| Compound | Symmetry | Functional | Result |
|---|---|---|---|
| BaFe2Al3 | Cmcm | r2SCAN | plasma frequency 1.62 eV; rms Fermi velocity 1.81 ×10⁵ m/s; resistivity times mean free path 37.4 ×10⁻¹⁶ Ω m²; lowest plasma frequency 1.41 eV; highest plasma frequency 1.97 eV; resistivity times mean free path along best axis 26.1 ×10⁻¹⁶ Ω m² |
| ZrRh2Pt | P4/mmm | r2SCAN | plasma frequency 5.64 eV; rms Fermi velocity 5.59 ×10⁵ m/s; resistivity times mean free path 9.03 ×10⁻¹⁶ Ω m²; lowest plasma frequency 5.58 eV; highest plasma frequency 5.67 eV; resistivity times mean free path along best axis 8.83 ×10⁻¹⁶ Ω m² |
| LaPdPtIn | R3m | r2SCAN | plasma frequency 5.00 eV; rms Fermi velocity 6.39 ×10⁵ m/s; resistivity times mean free path 13.6 ×10⁻¹⁶ Ω m²; lowest plasma frequency 3.48 eV; highest plasma frequency 5.61 eV; resistivity times mean free path along best axis 11.2 ×10⁻¹⁶ Ω m² |
| Y7AgS5 | Cmcm | r2SCAN | plasma frequency 2.91 eV; rms Fermi velocity 3.78 ×10⁵ m/s; resistivity times mean free path 23.5 ×10⁻¹⁶ Ω m²; lowest plasma frequency 2.32 eV; highest plasma frequency 3.44 eV; resistivity times mean free path along best axis 17.3 ×10⁻¹⁶ Ω m² |
| Pt9In2Bi | P4/mmm | r2SCAN | plasma frequency 2.40 eV; rms Fermi velocity 2.78 ×10⁵ m/s; resistivity times mean free path 25.2 ×10⁻¹⁶ Ω m²; lowest plasma frequency 2.18 eV; highest plasma frequency 2.50 eV; resistivity times mean free path along best axis 23.8 ×10⁻¹⁶ Ω m² |
| CaCoZn3 | Cmcm | r2SCAN | plasma frequency 2.67 eV; rms Fermi velocity 3.63 ×10⁵ m/s; resistivity times mean free path 27.8 ×10⁻¹⁶ Ω m²; lowest plasma frequency 2.62 eV; highest plasma frequency 2.74 eV; resistivity times mean free path along best axis 26.1 ×10⁻¹⁶ Ω m² |
| Zn3Al13 | Amm2 | r2SCAN | plasma frequency 9.52 eV; rms Fermi velocity 12.6 ×10⁵ m/s; resistivity times mean free path 7.32 ×10⁻¹⁶ Ω m²; lowest plasma frequency 9.40 eV; highest plasma frequency 9.70 eV; resistivity times mean free path along best axis 7.15 ×10⁻¹⁶ Ω m² |
| Y6InSe3S2 | C2/m | r2SCAN | plasma frequency 3.35 eV; rms Fermi velocity 4.90 ×10⁵ m/s; resistivity times mean free path 23.4 ×10⁻¹⁶ Ω m²; lowest plasma frequency 2.47 eV; highest plasma frequency 3.74 eV; resistivity times mean free path along best axis 19.5 ×10⁻¹⁶ Ω m² |
| Nb5Ge3B | P63/mcm | r2SCAN | plasma frequency 3.32 eV; rms Fermi velocity 3.60 ×10⁵ m/s; resistivity times mean free path 17.4 ×10⁻¹⁶ Ω m²; lowest plasma frequency 3.27 eV; highest plasma frequency 3.42 eV; resistivity times mean free path along best axis 16.4 ×10⁻¹⁶ Ω m² |
| SrLaPdAg | Amm2 | r2SCAN | plasma frequency 3.78 eV; rms Fermi velocity 4.50 ×10⁵ m/s; resistivity times mean free path 16.2 ×10⁻¹⁶ Ω m²; lowest plasma frequency 3.34 eV; highest plasma frequency 4.16 eV; resistivity times mean free path along best axis 13.9 ×10⁻¹⁶ Ω m² |
| Y2ScRhGa3Ge2 | Amm2 | r2SCAN | plasma frequency 2.78 eV; rms Fermi velocity 4.80 ×10⁵ m/s; resistivity times mean free path 31.5 ×10⁻¹⁶ Ω m²; lowest plasma frequency 2.58 eV; highest plasma frequency 3.08 eV; resistivity times mean free path along best axis 23.6 ×10⁻¹⁶ Ω m² |
| ScCu5Ga7 | Imm2 | r2SCAN | plasma frequency 4.93 eV; rms Fermi velocity 7.28 ×10⁵ m/s; resistivity times mean free path 15.8 ×10⁻¹⁶ Ω m²; lowest plasma frequency 4.74 eV; highest plasma frequency 5.12 eV; resistivity times mean free path along best axis 14.7 ×10⁻¹⁶ Ω m² |
| Ca13Al14 | C2/m | r2SCAN | plasma frequency 1.27 eV; rms Fermi velocity 1.76 ×10⁵ m/s; resistivity times mean free path 58.6 ×10⁻¹⁶ Ω m²; lowest plasma frequency 1.14 eV; highest plasma frequency 1.42 eV; resistivity times mean free path along best axis 48.3 ×10⁻¹⁶ Ω m² |
| Y5CuIn4 | P4/mmm | r2SCAN | plasma frequency 3.33 eV; rms Fermi velocity 4.26 ×10⁵ m/s; resistivity times mean free path 22.3 ×10⁻¹⁶ Ω m²; lowest plasma frequency 2.31 eV; highest plasma frequency 3.73 eV; resistivity times mean free path along best axis 18.5 ×10⁻¹⁶ Ω m² |
| Pd4SbP | Cmc21 | r2SCAN | plasma frequency 3.76 eV; rms Fermi velocity 5.40 ×10⁵ m/s; resistivity times mean free path 19.6 ×10⁻¹⁶ Ω m²; lowest plasma frequency 3.50 eV; highest plasma frequency 4.16 eV; resistivity times mean free path along best axis 16.1 ×10⁻¹⁶ Ω m² |
| Pt5ZnAl2 | Cmmm | r2SCAN | plasma frequency 3.09 eV; rms Fermi velocity 6.13 ×10⁵ m/s; resistivity times mean free path 32.9 ×10⁻¹⁶ Ω m²; lowest plasma frequency 2.80 eV; highest plasma frequency 3.61 eV; resistivity times mean free path along best axis 26.6 ×10⁻¹⁶ Ω m² |
| MoPd5Ag2 | I4/mmm | r2SCAN | plasma frequency 3.44 eV; rms Fermi velocity 3.38 ×10⁵ m/s; resistivity times mean free path 15.8 ×10⁻¹⁶ Ω m²; lowest plasma frequency 2.68 eV; highest plasma frequency 3.77 eV; resistivity times mean free path along best axis 13.6 ×10⁻¹⁶ Ω m² |
| SrMg2Ir2B | P4/mmm | r2SCAN | plasma frequency 3.77 eV; rms Fermi velocity 4.44 ×10⁵ m/s; resistivity times mean free path 18.2 ×10⁻¹⁶ Ω m²; lowest plasma frequency 3.67 eV; highest plasma frequency 3.98 eV; resistivity times mean free path along best axis 17.8 ×10⁻¹⁶ Ω m² |
| Ag5Au | P-62m | r2SCAN | plasma frequency 8.08 eV; rms Fermi velocity 12.9 ×10⁵ m/s; resistivity times mean free path 9.91 ×10⁻¹⁶ Ω m²; lowest plasma frequency 7.92 eV; highest plasma frequency 8.15 eV; resistivity times mean free path along best axis 9.65 ×10⁻¹⁶ Ω m² |
| Y2NiIn2Sn4 | Cmmm | r2SCAN | plasma frequency 4.49 eV; rms Fermi velocity 6.67 ×10⁵ m/s; resistivity times mean free path 17.5 ×10⁻¹⁶ Ω m²; lowest plasma frequency 2.52 eV; highest plasma frequency 5.80 eV; resistivity times mean free path along best axis 10.8 ×10⁻¹⁶ Ω m² |
| Y2Mn3RuGe4 | P-4m2 | r2SCAN | plasma frequency 1.03 eV; rms Fermi velocity 1.68 ×10⁵ m/s; resistivity times mean free path 94.5 ×10⁻¹⁶ Ω m²; lowest plasma frequency 0.87 eV; highest plasma frequency 1.10 eV; resistivity times mean free path along best axis 86.0 ×10⁻¹⁶ Ω m² |
| Pd6Al | R-3m | r2SCAN | plasma frequency 4.23 eV; rms Fermi velocity 3.58 ×10⁵ m/s; resistivity times mean free path 12.0 ×10⁻¹⁶ Ω m²; lowest plasma frequency 4.07 eV; highest plasma frequency 4.54 eV; resistivity times mean free path along best axis 10.7 ×10⁻¹⁶ Ω m² |
| SrCu3 | Pmmn | r2SCAN | plasma frequency 5.08 eV; rms Fermi velocity 7.35 ×10⁵ m/s; resistivity times mean free path 15.1 ×10⁻¹⁶ Ω m²; lowest plasma frequency 2.92 eV; highest plasma frequency 6.26 eV; resistivity times mean free path along best axis 11.0 ×10⁻¹⁶ Ω m² |
| TbAl3 | R-3m | r2SCAN | plasma frequency 4.20 eV; rms Fermi velocity 6.58 ×10⁵ m/s; resistivity times mean free path 19.2 ×10⁻¹⁶ Ω m²; lowest plasma frequency 4.16 eV; highest plasma frequency 4.30 eV; resistivity times mean free path along best axis 18.9 ×10⁻¹⁶ Ω m² |
| RbNa6Hg4 | P-6m2 | r2SCAN | plasma frequency 2.40 eV; rms Fermi velocity 3.96 ×10⁵ m/s; resistivity times mean free path 37.1 ×10⁻¹⁶ Ω m²; lowest plasma frequency 2.14 eV; highest plasma frequency 2.85 eV; resistivity times mean free path along best axis 30.4 ×10⁻¹⁶ Ω m² |
| Pt6ZnIn | P4/mmm | r2SCAN | plasma frequency 5.53 eV; rms Fermi velocity 4.75 ×10⁵ m/s; resistivity times mean free path 8.54 ×10⁻¹⁶ Ω m²; lowest plasma frequency 5.36 eV; highest plasma frequency 5.61 eV; resistivity times mean free path along best axis 8.29 ×10⁻¹⁶ Ω m² |
| La4Y3S8 | C2/m | r2SCAN+rVV10 | plasma frequency 3.61 eV; rms Fermi velocity 5.72 ×10⁵ m/s; resistivity times mean free path 23.1 ×10⁻¹⁶ Ω m²; lowest plasma frequency 3.57 eV; highest plasma frequency 3.69 eV; resistivity times mean free path along best axis 22.4 ×10⁻¹⁶ Ω m² |
| Sc6Co5Ga | Immm | r2SCAN | plasma frequency 3.49 eV; rms Fermi velocity 4.37 ×10⁵ m/s; resistivity times mean free path 19.8 ×10⁻¹⁶ Ω m²; lowest plasma frequency 2.63 eV; highest plasma frequency 3.93 eV; resistivity times mean free path along best axis 15.7 ×10⁻¹⁶ Ω m² |
| Co3Te2Se2 | C2/m | r2SCAN | plasma frequency 2.12 eV; rms Fermi velocity 3.13 ×10⁵ m/s; resistivity times mean free path 35.6 ×10⁻¹⁶ Ω m²; lowest plasma frequency 1.24 eV; highest plasma frequency 2.85 eV; resistivity times mean free path along best axis 20.4 ×10⁻¹⁶ Ω m² |
| GdZn | Pm-3m | r2SCAN | plasma frequency 4.43 eV; rms Fermi velocity 5.34 ×10⁵ m/s; resistivity times mean free path 14.5 ×10⁻¹⁶ Ω m²; spin polarisation of current -41 % |
| CaZrPt2 | P4/mmm | r2SCAN | plasma frequency 5.06 eV; rms Fermi velocity 6.01 ×10⁵ m/s; resistivity times mean free path 12.3 ×10⁻¹⁶ Ω m²; lowest plasma frequency 4.63 eV; highest plasma frequency 5.27 eV; resistivity times mean free path along best axis 12.1 ×10⁻¹⁶ Ω m² |
| YPd4Ge12 | Im-3 | r2SCAN | plasma frequency 3.34 eV; rms Fermi velocity 3.70 ×10⁵ m/s; resistivity times mean free path 18.8 ×10⁻¹⁶ Ω m² |